Calculated properties

When TiSn$_3$O$_8$ (Immm, #71) is calculated with DFT-r2SCAN, the unit cell volume (Z = 2) is 281.7 Å³. We ran DFT-HSE06 on Ga$_2$Al$_2$Te$_3$SSe$_2$ (P1, #1) and found that its unit cell volume is 287.5 Å³ and its number of formula units Z is 1. When BaCu$_2$Se$_2$ (I4/mmm, #139) is calculated with DFT-r2SCAN, the unit cell volume is 215.1 Å³, the number of atoms in the cell is 10 and the volume per atom is 21.51 Å³. When Ag$_2$TiO$_3$ (C2/c, #15) is calculated with r²SCAN+U, the conventional cell volume (48 atoms) is 645.6 Å³ and the volume per atom is 13.45 Å³. When InNbO4 (Cmmm) is calculated with DFT-r2SCAN, the unit cell volume (12 atoms) is 148.6 Å³. When CaBSiN (P4/nmm, #129) is calculated with DFT-PBEsol, the unit-cell volume (8 atoms) is 99.81 Å³. We ran DFT-r2SCAN on ScHfBi (P4/nmm, #129) and found that its volume of the unit cell is 144.5 Å³, its number of atoms in the cell is 6 and its volume per atom is 24.09 Å³. When 9R-ZnS (R3m) is calculated with DFT-PBEsol, the volume of the unit cell (hexagonal axes) is 345.9 Å³ and the number of atoms in the cell is 18.